First-principles data

Calculations on Tl$_4$La$_3$YS$_8$ (#166) with r2SCAN+rVV10 yield an average QTAIM atomic volume of Tl of 31.0 Å3, an average QTAIM atomic volume of La of 21.1 Å3, an average QTAIM atomic volume of Y of 15.0 Å3 and an average QTAIM atomic volume of S of 30.9 Å3.
With r²SCAN, we obtain for La$_3$Co$_2$Al$_3$ (#12) an interband imaginary permittivity ε″ at 0.5 eV of 55, an interband imaginary permittivity ε″ at 0.75 eV of 47, an interband imaginary permittivity ε″ at 1 eV of 38, an interband imaginary permittivity ε″ at 1.25 eV of 31, an interband imaginary permittivity ε″ at 1.5 eV of 24 and an interband imaginary permittivity ε″ at 2 eV of 23.
Calculations on SrMg2Cu (Cmcm) with PET-MAD-S 1.6 (machine-learned potential) yield a volume of 25.3 Å^3/atom.
Calculations on Cu$_2$CoTi$_3$(PO$_4$)$_6$ (#1) with r2SCAN+U yield a volume of 12.1 Å^3/atom.
With r²SCAN, we obtain for Ba$_3$Al$_2$Sn$_2$ (#71) a vibrational free energy at 50 K of 21 meV/atom, a vibrational free energy at 100 K of 14 meV/atom, a vibrational free energy at 200 K of -15 meV/atom, a vibrational free energy at 298 K of -55 meV/atom, a vibrational free energy at 600 K of -221 meV/atom and a vibrational free energy at 1000 K of -500 meV/atom.
With r2SCAN+rVV10, we obtain for Tl3AsSe4 (Pnma) a volume of 29.7 Å^3/atom.
With r2SCAN with HSE06 band edges, we obtain for the Ir$_2$Si/Ga$_2$AsP(110) contact (remark: this method failed its lab check) an electron barrier height of 0.76 eV and a hole barrier height of 1.05 eV.
With r²SCAN, we obtain for Pd$_6$AgGe (#123) a partial DOS of Pd 4d states at E$_F$ per eV and Pd atom of 0.62, a partial DOS of Ag 4d states at E$_F$ per eV and Ag atom of 0.12, a partial DOS of Ge 4s states at E$_F$ per eV and Ge atom of 0.17 and a partial DOS of Ge 4p states at E$_F$ per eV and Ge atom of 0.25.
Calculations on BaAu$_2$SnSi (#129) with r²SCAN yield a shear modulus μ of 31.0 GPa, a modulus of elasticity in tension of 81.8 GPa, a ν of 0.32, a crystallographic density D$_x$ of 9.54 g/cm^3, an inverse volume compressibility of 75.4 GPa and a Ranganathan–Ostoja-Starzewski anisotropy index of 0.26.
With PET-OMat-S (machine-learned potential), we obtain for Rh7In (Fm-3m) a polycrystalline longitudinal sound velocity of 5.603 km s⁻¹, a transverse wave speed c$_T$ in a polycrystalline solid of 3.089 km s⁻¹ and a Debye temperature from elastic wave velocities of 418.4 K.
With r²SCAN, we obtain for Ag$_2$CoCr$_2$S$_6$ (#12) a calculated band gap of 0.00 eV.
With r2SCAN with spin–orbit coupling, we obtain for holes in C3H10CaCl2N2O4 (P-1) (remark: The holes are so heavy that they may hop rather than move in bands, which the calculation assumes) a highest power factor normalised by the relaxation time at 300 K of 4.8 ×10¹⁰ W/(m K² s).